1. BaZrN2 in P4/nmm: HSE06 unit cell volume 144.8 Å³, number of formula units Z 2, volume per atom 18.10 Å³
2. HfTa2VC3 in R3m: PET-OMat-S (machine-learned potential) unit cell volume (hexagonal axes) 257.1 Å³, number of formula units Z 3
3. CsEr6CI12 in R-3: r²SCAN unit cell volume (hexagonal axes) 2219 Å³, number of formula units Z 3, volume per atom 36.98 Å³
4. AlGa3S2Se4 in Cm: PBEsol cell volume V 541.3 Å³, number of formula units Z 2, volume per atom 27.07 Å³
5. Hf2SnC in R-3m: r²SCAN cell volume (hexagonal axes, 12 atoms) 210.4 Å³
6. ScRuIn in I4mm: r2SCAN+D3(BJ) volume of the conventional unit cell 106.6 Å³, number of atoms in the cell 6, volume per atom 17.77 Å³
7. pentaniobium trisilicide (Nb5Si3) in I4/mcm: r²SCAN cell volume 511.4 Å³, number of atoms in the cell 32, volume per atom 15.98 Å³
8. SbNiO3 in P4mm: PBE cell volume V 57.65 Å³, number of formula units Z 1, volume per atom 11.53 Å³
9. ZrGeTe4 in Cmc21: HSE06+D3 cell volume (Z = 4) 654.2 Å³, volume per atom 27.26 Å³
10. Ni2Ta6C3S6 in R-3m: r2SCAN+rVV10 unit-cell volume (hexagonal axes, 51 atoms) 735.9 Å³, volume per atom 14.43 Å³
11. BaCaTi2O6 in Imm2: rigid-ion Morse (force field) (remark: doubtful) volume of the conventional unit cell 243.2 Å³, number of atoms in the cell 20, volume per atom 12.16 Å³
12. K2SbBr5 in C2: r²SCAN volume of the unit cell (16 atoms) 686.5 Å³
13. MgV2O2F6 in C2: r2SCAN+U cell volume V (Z = 2) 279.0 Å³
14. PbGeS3 in P21: r2SCAN+rVV10 unit cell volume 249.1 Å³, number of atoms in the cell 10, volume per atom 24.91 Å³
15. Ga2AlTe3 in C2/m: HSE06 conventional cell volume 814.6 Å³, number of formula units Z 4
16. Ba2TiRuO6 in P4/mmm: MACE-MPA-0 (machine-learned potential) cell volume V 133.0 Å³, number of formula units Z 1, volume per atom 13.30 Å³
17. Cs2AuAs in Cmcm: MACE-MPA-0 (machine-learned potential) (remark: doubtful: it relaxed to a cell whose proportions differ from the given one's by over 8%) unit cell volume 628.8 Å³, number of formula units Z 4
18. EuZnBi in P63/mmc: PBEsol unit-cell volume (6 atoms) 152.9 Å³
19. bismuth sesquioxide (Bi2O3) in P42/mcm: MACE-MPA-0 (machine-learned potential) cell volume V 177.3 Å³, number of atoms in the cell 10
20. In3GaAsPSb2 in Amm2: PET-MAD-S 1.6+D3(BJ) (machine-learned potential) unit cell volume 462.6 Å³, number of formula units Z 2
21. CaTiPb2O6 in F-43m: r²SCAN unit cell volume 533.9 Å³, number of atoms in the cell 40
22. CaNiSnN2 in P21/m: r²SCAN conventional cell volume 1014 Å³, number of atoms in the cell 80, volume per atom 12.67 Å³
23. calcium monoaluminate (CaAl2O4) in P21/m: r²SCAN unit cell volume (Z = 2) 144.6 Å³
24. ilmenite-type ZnMnO3: SevenNet-0 (machine-learned potential) unit cell volume (hexagonal axes, Z = 6) 309.5 Å³, volume per atom 10.32 Å³